Calculated properties

Task: estimate the r2SCAN+rVV10 result for BiSr2Br (R-3m).
Answer: E_hull 72 meV per atom, cohesion energy 3.57 eV/atom, calculated density 5.21 g/cm^3 and energy of formation including the spin-orbit interaction -1.578 eV/atom

Q: What does r2SCAN give for HfLaF7 (P21)?
A: The E_hull is 27 meV per atom, the cohesion energy is 6.07 eV/atom, the calculated density is 4.81 g/cm^3 and the energy of formation including the spin-orbit interaction is -4.239 eV/atom.

Q: What does r2SCAN+rVV10 give for C6H4O4N2·2H2O (P-1)?
A: The E_hull is 164 meV per atom, the cohesion energy is 4.82 eV/atom and the calculated density is 1.82 g/cm^3.

Task: estimate the r2SCAN+U result for NbCu2NdBa2O8 (P4/mmm) (remark: 4f levels left out).
Answer: E_hull 0.0 meV per atom, calculated density 6.76 g/cm^3 and non-4f contribution to the total magnetic moment 0.00 μB per formula unit

Task: estimate the r2SCAN+U result for Cs2RbPuF6 (Fm-3m).
Answer: E_hull 37 meV per atom and calculated density 4.91 g/cm^3

Q: What does r2SCAN+U give for MnAcTeO6 (Cc)?
A: The E_hull is 0.0 meV per atom, the calculated density is 6.57 g/cm^3 and the energy of formation including the spin-orbit interaction is -2.287 eV/atom.

Task: estimate the r2SCAN+rVV10 result for C14H10ClN3Pd (C2/c).
Answer: E_hull 236 meV per atom, cohesion energy 5.23 eV/atom and calculated density 2.00 g/cm^3

Q: What does r2SCAN+rVV10 give for ScBaSe3 (C2/m)?
A: The E_hull is 120 meV per atom, the cohesion energy is 4.78 eV/atom and the calculated density is 4.78 g/cm^3.

Task: estimate the r2SCAN+rVV10 result for PaCsPo3 (Pm-3m).
Answer: E_hull 30 meV per atom, cohesion energy 3.83 eV/atom, calculated density 7.41 g/cm^3 and energy of formation including the spin-orbit interaction -0.789 eV/atom

Q: What does r2SCAN+rVV10 give for C16H15BrN2O2 (Cc)?
A: The E_hull is 175 meV per atom, the cohesion energy is 5.05 eV/atom and the calculated density is 1.71 g/cm^3.

Task: estimate the r2SCAN result for ZnSr2O2Cl2 (I4/mmm).
Answer: E_hull 11 meV per atom, cohesion energy 4.47 eV/atom and calculated density 4.52 g/cm^3

Task: estimate the r2SCAN+U result for Pt2PdCuO6 (Cmmm).
Answer: E_hull 0.0 meV per atom, calculated density 9.81 g/cm^3 and energy of formation including the spin-orbit interaction -0.763 eV/atom

Task: estimate the r2SCAN+rVV10 result for PdPrI (P-3m1) (remark: 4f levels left out).
Answer: E_hull 19 meV per atom, calculated density 6.54 g/cm^3 and energy of formation including the spin-orbit interaction -1.160 eV/atom

Q: What does r2SCAN+U give for Pd2CuNa2O6 (C2/m)?
A: The E_hull is 0.0 meV per atom and the calculated density is 5.38 g/cm^3.

Q: What does r2SCAN+U give for Ca2MgPuO6 (P21/c)?
A: The E_hull is 33 meV per atom and the calculated density is 5.85 g/cm^3.

Task: estimate the r2SCAN result for SbOF3 (P212121).
Answer: E_hull 4 meV per atom, cohesion energy 3.73 eV/atom, calculated density 4.90 g/cm^3 and energy of formation including the spin-orbit interaction -2.118 eV/atom

Task: estimate the r2SCAN+rVV10 result for AuSbCl6 (P-1).
Answer: E_hull 40 meV per atom, cohesion energy 2.55 eV/atom, calculated density 4.11 g/cm^3 and energy of formation including the spin-orbit interaction -0.725 eV/atom

Q: What does r2SCAN+rVV10 give for RbNaSn2As2 (P3m1)?
A: The E_hull is 3 meV per atom, the cohesion energy is 2.95 eV/atom, the calculated density is 4.60 g/cm^3 and the energy of formation including the spin-orbit interaction is -0.447 eV/atom.

Task: estimate the r2SCAN result for Sn3Ce4Si (Pm) (remark: One compound that might be among its lowest competing phases, Ce5Sn4 (structure by analogy, space group P4_12_12, with 36 atoms in its primitive cell), went uncalculated, so the energy above the hull may be too low).
Answer: E_hull 37 meV per atom

Task: estimate the r2SCAN+rVV10 result for K2PbPuSe4 (P2/m).
Answer: E_hull 0.0 meV per atom, cohesion energy 3.82 eV/atom, calculated density 5.79 g/cm^3 and energy of formation including the spin-orbit interaction -1.359 eV/atom

Q: What does r2SCAN+rVV10 give for C20H22N8Pd (P-1)?
A: The E_hull is 176 meV per atom, the cohesion energy is 4.91 eV/atom and the calculated density is 1.74 g/cm^3.

Q: What does r2SCAN give for CsAlSe2O8 (P-3)?
A: The E_hull is 0.0 meV per atom, the cohesion energy is 4.18 eV/atom and the calculated density is 3.86 g/cm^3.

Task: estimate the r2SCAN+rVV10 result for zirconium chloride (Pca21).
Answer: E_hull 0.0 meV per atom, cohesion energy 4.41 eV/atom and calculated density 2.85 g/cm^3
Experiment gives ZrCl4 (P2/c) a cohesive energy of 4.28 eV per atom (heats of formation). Experiment gives ZrCl4 (monoclinic, P2/c) a density of 2.803 g/cm³ (288 K).

Task: estimate the r2SCAN result for rhombohedral dysprosium oxide fluoride (remark: 4f levels left out).
Answer: E_hull 0.0 meV per atom and calculated density 8.40 g/cm^3
Measurements on DyOF (phase not stated) find a density of 8.18 g/cm³.

Task: estimate the r2SCAN result for Tc3GaO12 (R3c).
Answer: E_hull 0.0 meV per atom, cohesion energy 5.01 eV/atom and calculated density 3.28 g/cm^3

Q: What does r2SCAN+rVV10 give for BaSiSe3 (C2/m)?
A: The E_hull is 22 meV per atom, the cohesion energy is 4.36 eV/atom and the calculated density is 4.72 g/cm^3.

Task: estimate the r2SCAN+rVV10 result for Pb3O2Br2 (Pnma).
Answer: E_hull 0.0 meV per atom, cohesion energy 3.83 eV/atom, calculated density 7.68 g/cm^3 and energy of formation including the spin-orbit interaction -1.146 eV/atom
Experimentally, it has a formation enthalpy of -1.0928 eV/atom.

Q: What does r2SCAN+U give for NiCu2O4 (C2/c)?
A: The E_hull is 75 meV per atom and the calculated density is 6.11 g/cm^3.

Task: estimate the r2SCAN+U result for SrCoF4 (P21).
Answer: E_hull 28 meV per atom and calculated density 4.46 g/cm^3

Task: estimate the r2SCAN+U result for Ba2Co(AsO4)2 (P-1).
Answer: E_hull 37 meV per atom and calculated density 4.74 g/cm^3

Q: What does r2SCAN give for Ca3Al2N4 (P21/c)?
A: The E_hull is 0.0 meV per atom, the cohesion energy is 4.96 eV/atom and the calculated density is 3.13 g/cm^3.
In experiments on Ca3Al2N4 (monoclinic, first polymorph), the density is 3.097 g/cm³ (single crystal, calculated from X-ray cell).

Task: estimate the r2SCAN+rVV10 result for HfURb2S6 (R-3m).
Answer: E_hull 43 meV per atom, cohesion energy 4.86 eV/atom, calculated density 4.74 g/cm^3 and energy of formation including the spin-orbit interaction -1.594 eV/atom